GGA-PBEsol predicts that AlBP₂ [P-4m2] has a cell volume (Z = 1) of 62.82 Å³.
PET-OMat-S (machine-learned potential) gives chalcopyrite CdSiAs₂ a unit cell volume of 397.1 Å³, a number of formula units Z of 4 and a volume per atom of 24.82 Å³.
r²SCAN predicts that Dy3Ni6Si2 [Im-3m] has a cell volume of 658.2 Å³, a number of formula units Z of 4 and a volume per atom of 14.96 Å³.
MS1 gives Si₃GeN₄O₂ [P1] a cell volume V of 124.0 Å³ and a number of atoms in the cell of 10.
MACE-MPA-0 (machine-learned potential) gives GeSb₂S₄ [I-4m2] a volume of the conventional unit cell of 328.1 Å³ and a number of atoms in the cell of 14.
r2SCAN+rVV10 predicts that ternary skutterudite Rh2Ge3Se3 [R-3] has a unit-cell volume (hexagonal axes, Z = 12) of 1881 Å³.
r²SCAN predicts that Rb2PtC2 [P-3m1] has a unit cell volume (5 atoms) of 131.3 Å³ and a volume per atom of 26.27 Å³.
r²SCAN gives NaGeReO6 [P312] a cell volume V (Z = 1) of 111.7 Å³ and a volume per atom of 12.41 Å³.
r²SCAN predicts that Sc2MgTiB4N2 [R-3m] has a cell volume (hexagonal axes) of 600.6 Å³ and a number of atoms in the cell of 60.
PBE+D3(BJ) predicts that SnSSe [P6₃mc] has a cell volume (6 atoms) of 137.3 Å³ and a volume per atom of 22.88 Å³.
r2SCAN+rVV10 gives PbTi(BO₃)₂ [R-3] a conventional cell volume (hexagonal axes, 30 atoms) of 338.1 Å³.
SCAN gives TaC [P6₃/mmc] a cell volume V of 51.60 Å³ and a number of formula units Z of 2.
r²SCAN gives GaSnNbO₆ [I-4] a unit cell volume (72 atoms) of 812.2 Å³.
r²SCAN predicts that gamma-Nb₄N₃ has a volume of the conventional unit cell (Z = 2) of 166.5 Å³ and a volume per atom of 11.89 Å³.
GGA-PBEsol predicts that Nb₂Ru [I4/mmm] has a unit cell volume (Z = 2) of 97.10 Å³.
r²SCAN predicts that Ti₂RuRh [Fm-3m] has a volume of the conventional unit cell of 232.6 Å³, a number of formula units Z of 4 and a volume per atom of 14.54 Å³.
GGA-PBE gives GaAlO₃ [R3c] a cell volume (hexagonal axes, Z = 6) of 280.6 Å³ and a volume per atom of 9.353 Å³.
GGA-PBEsol gives CuAu-ordered InGaP₂ a unit-cell volume (4 atoms) of 90.53 Å³ and a volume per atom of 22.63 Å³.
r2SCAN+U gives Li₄Ni₃Pd₃Nb₂O₁₆ [P1] a cell volume V of 306.6 Å³, a number of atoms in the cell of 28 and a volume per atom of 10.95 Å³.
GGA-PBEsol gives Cs₂CdPbI₆ [Fm-3m] a volume of the unit cell of 1784 Å³ and a number of formula units Z of 4.
r²SCAN gives CaNiSn₂Ge [I4mm] a unit cell volume (Z = 2) of 217.3 Å³ and a volume per atom of 21.73 Å³.
r²SCAN gives LaRhAs [P-6m2] a unit-cell volume (3 atoms) of 66.21 Å³.
r2SCAN+SOC predicts that Ti₄GaSn [C2/m] has a unit-cell volume (12 atoms) of 206.3 Å³ and a volume per atom of 17.20 Å³.
GGA-PBEsol predicts that Al₂NP [P3m1] has a cell volume V of 60.04 Å³ and a number of formula units Z of 1.
PET-OMat-S (machine-learned potential) predicts that Fe₃Sn [Pm-3n] has a volume of the unit cell of 112.0 Å³ and a number of atoms in the cell of 8.
GGA-PBEsol gives SnGe₃ [P3m1] a cell volume V of 205.5 Å³, a number of formula units Z of 2 and a volume per atom of 25.69 Å³.
r²SCAN predicts that YAl₂Ga₂N₅ [R3m] has a cell volume (hexagonal axes, Z = 3) of 365.7 Å³.
GGA-PBEsol predicts that Mo₆As₅P [P-62m] has a unit cell volume of 186.3 Å³ and a number of formula units Z of 1.
GGA-PBEsol predicts that K₂HOBr [P2₁/m] has a unit cell volume of 224.0 Å³, a number of atoms in the cell of 10 and a volume per atom of 22.40 Å³.
r²SCAN gives Lu₆Ge₄O₁₇ [P2/c] a unit cell volume (54 atoms) of 732.2 Å³.
r²SCAN gives Cs2CaLuI6 [P-6m2] a unit-cell volume of 898.4 Å³ and a number of atoms in the cell of 20.
r²SCAN predicts that CaAgSn₃ [I4mm] has a cell volume (10 atoms) of 274.0 Å³ and a volume per atom of 27.40 Å³.